First-principles data

We ran r²SCAN on GaInLa2Zn2 (space group P3m1, no. 156) and found that its Ga-4p N(E_F) per eV per Ga atom is 0.069. When a Ca-on-Mg substitution (Ca_Mg) in MgO3Zn2 (space group C2221, no. 20) (substituted fraction x = 1/8) is calculated with PBEsol, the ΔE_sub is -0.20 eV. We ran HSE06 on Ag2F7Zn2 (space group P-1, no. 2) and found that its magnitude of the largest Ag magnetic moment within atomic spheres is 0.32 μB and its magnitude of the largest F magnetic moment within atomic spheres is 0.13 μB. When AgBiBr6Tl2 (space group P21/c, no. 14) is calculated with r2SCAN+rVV10, the centroid of the occupied Bi 6s PDOS (E_VBM = 0) is -10.03 eV, the Bi 6p electron count per atom (filled states) is 2.0, the Br 4p electron count per atom (filled states) is 5.4 and the centroid of the occupied Br 4p PDOS (E_VBM = 0) is -2.25 eV. We ran r2SCAN+rVV10 on C14H15NO7 (space group P21, no. 4) and found that its average net Bader charge per C atom is 0.47 e, its average net Bader charge per H atom is 0.18 e, its average net Bader charge per O atom is -1.15 e and its average net Bader charge per N atom is -1.25 e. When NiBiSb (space group Pmn21) is calculated with r²SCAN, the ε″ (interband, 3 eV) is 17 and the ε″ (interband, 5 eV) is 6.0. When AgCl6InLi2 (space group R3, no. 146) is calculated with r2SCAN shifted to the HSE06 gap, the optical absorption edge at 1 μm⁻¹ (direct transitions only) is 4.08 eV, the computed onset energy in excess of the band gap E_g is 0.37 eV, the optical absorption edge at 10 μm⁻¹ (direct transitions only) is 4.50 eV, the linear absorption coefficient (direct transitions, 589 nm) is 0.00 per μm and the ideal PCE at 0.5 μm absorber thickness (direct transitions only) is 0.1 %. We ran r²SCAN on In3NiPd8 (space group Fmmm, no. 69) and found that its computed bandgap energy is 0.00 eV. When Cr3Mn3S8 (space group R-3m, no. 166) is calculated with r²SCAN, the d ln M/d ln V is 0.38 and the bulk modulus is 84.6 GPa. We ran r²SCAN on Al2Fe2Si (space group P-3m1, no. 164) and found that its bulk modulus B_0 is 173 GPa. We ran r2SCAN with HSE06 band edges on an Ag-on-Cd antisite defect (Ag_Cd) in AgCdCuS4Si (space group I-4, no. 82) (growth conditions most conducive to defect formation) and found that its defect formation energy of the 0 charge state for E_F at the valence band edge is 0.93 eV and its defect formation energy of the -1 charge state for E_F at the valence band edge is 1.08 eV. We ran r2SCAN+rVV10 with HSE06 band edges on a Cd-site vacancy (V_Cd) in CdMgTe2 (space group I-42d, no. 122) and found that its no-phonon line energy for electron trapping by the defect in charge state -1 is 1.23 eV, its E_rel (e⁻ capture at q = -1) is 0.46 eV, its mean energy of the phonons coupled to electron capture by a center of charge -1 is 20 meV, its lower bound on the Huang–Rhys factor S for electron capture in charge state -1 is 23.6, its classical energy barrier to non-radiative electron capture by the defect in charge state -1 is 0.32 eV and its photoluminescence peak energy for radiative recombination of a conduction-band electron with the defect in charge state -1 is 0.76 eV. When the InAsP (P fraction 0.1875)/InAlAs (In fraction 0.8125) heterojunction, (001) orientation, at the in-plane lattice constant of InAs0.8125P0.1875 is calculated with HSE06 + SOC, the conduction-band offset (second layer minus the first layer) is 0.161 eV, the valence-band offset (first layer minus the second layer) is 0.009 eV, the computed energy gap of the first layer is 0.484 eV and the computed energy gap of the second layer is 0.653 eV. We ran r2SCAN+rVV10 on AlAs2K2Na (space group Ibam, no. 72) and found that its ⟨V_Bader⟩(K) is 23.7 Å^3, its ⟨V_Bader⟩(Na) is 9.8 Å^3, its ⟨V_Bader⟩(Al) is 8.1 Å^3 and its ⟨V_Bader⟩(As) is 47.2 Å^3. When C3H8CaNO7P (space group P21, no. 4) is calculated with r2SCAN+rVV10 shifted to the HSE06 gap, the n(0) is 1.60, the high-frequency relative permittivity is 2.55, the index of refraction n for 589 nm light is 1.61, the birefringence Δn at long wavelengths is 0.053, the optical anisotropy Δn (589 nm) is 0.056 and the V_d is 71. When CuMgV2O6 (space group P21/c) is calculated with r2SCAN+U, the density ρ is 4.32 g/cc and the E_hull (compound itself excluded from the hull) is 17 meV/atom. We ran PET-OMAD-S (machine-learned potential) on rhombohedral KNbO3 (-3% equibiaxial strain in (11-20)) and found that its E(ε) − E(0) is 20.09 meV/atom and its average of the two in-plane principal stresses (tension taken as positive) is -9.364 GPa. When Ca2MgZn3Ga4 (space group P-4m2) is calculated with r²SCAN, the Zn 3d electron count per atom (filled states) is 9.9, the mean energy of the filled zinc 3d states measured from the Fermi level is -7.48 eV, the Ga 4s electron count per atom (filled states) is 1.5, the mean energy of the filled gallium 4s states measured from the Fermi level is -6.23 eV, the Ga 4p electron count per atom (filled states) is 3.1 and the mean energy of the filled gallium 4p states measured from the Fermi level is -2.40 eV. We ran HSE06 on Ba2Eu2O8PtZn (space group Pnma, no. 62) and found that its computed bandgap energy is 2.78 eV. When Ba6GaIn (space group I4/mmm, no. 139) is calculated with r²SCAN, the average volume per atom is 51.5 A^3/atom. When BiLaRh4 (space group F-43m, no. 216) is calculated with r²SCAN, the bare conduction-electron plasma energy E_p is 3.54 eV, the lowest-energy plasmon is 10.69 eV, the plasmonic quality factor −ε_1/ε_2 at 633 nm is 0.44, the solar absorptance at zero transmittance is 33 %, the visible light transmittance of a 10 nm film is 21 % and the average interband ε₂ between 800 and 2500 nm is 73. When Cd2CuO8P2 (space group P-1, no. 2) is calculated with r2SCAN shifted to the HSE06 gap, the refractive index at 23° from [001] at a wavelength of 589 nm is 1.67, the n(589 nm) at 30° from the b axis is 1.75 and the refractive index at 589 nm for light polarized at 48° to a is 1.78. When As2ScY (space group R-3m, no. 166) is calculated with PET-OMAD-S (machine-learned potential), the G_Hill is 51.62 GPa, the Hill Young's modulus E_H is 128.5 GPa, the elastic stiffness constant C11 is 148.6 GPa, the elastic stiffness constant C12 is 45.58 GPa, the elastic stiffness constant C13 is 58.28 GPa and the elastic stiffness constant C33 is 133.7 GPa. When orthorhombic ZrPtGe (001)/tetragonal NbP (101) is calculated with r2SCAN+rVV10, the separation work is 3.19 J/m2, the shortest interatomic distance across the interface is 2.33 Å and the contact potential difference Φ(film) − Φ(substrate) is 0.00179 eV. We ran r²SCAN on HoInIr (space group P-62m, no. 189) and found that its bulk modulus B_0 is 123 GPa. When Mg4MnSe5 (space group Cm, no. 8) is calculated with r²SCAN, the T_ord (mean field) is 135 K, the θ_CW is -136 K, the magnon bandwidth W is 14 meV and the maximum spin-wave velocity is 8.9 km/s. We ran r2SCAN+rVV10 shifted to the HSE06 gap on CdHgTe2 (space group Cm, no. 8) and found that its computed onset energy in excess of the band gap E_g is 0.04 eV, its optical absorption edge at 10 μm⁻¹ (direct transitions only) is 1.98 eV, its linear absorption coefficient (direct transitions, 589 nm) is 12 per μm and its ideal PCE at 0.5 μm absorber thickness (direct transitions only) is 23.1 %. We ran r²SCAN on Ba7Sn(BO3)6 (space group R-3) and found that its shortest B–O distance is 1.37 Å, its shortest Sn–O distance is 2.07 Å and its shortest Ba–O distance is 2.64 Å. When CsPrHgSe3 (space group Cmcm) is calculated with r2SCAN+rVV10, the average net Bader charge per Cs atom is 0.81 e, the average net Bader charge per Pr atom is 1.90 e, the average net Bader charge per Hg atom is 0.23 e and the average net Bader charge per Se atom is -0.98 e. We ran r²SCAN on AuIr2Y5 (space group I4/mcm, no. 140) and found that its modulus of rigidity (G) is 21.5 GPa, its elastic modulus is 58.9 GPa, its Poisson coefficient is 0.37, its density ρ is 8.71 g/cc, its bulk modulus is 75.7 GPa and its universal anisotropy index A^U is 0.22. When AlAsIn3P3 (space group Cm, no. 8) (+2.4% equibiaxial strain in (010)) is calculated with PBEsol, the average volume per atom is 25.4 A^3/atom. When HfZr2As2 (space group P4/mbm) is calculated with r²SCAN, the intensity reflection coefficient at 450 nm is 44 %, the intensity reflection coefficient at 550 nm is 46 %, the intensity reflection coefficient at 633 nm is 49 % and the intensity reflection coefficient at 650 nm is 50 %.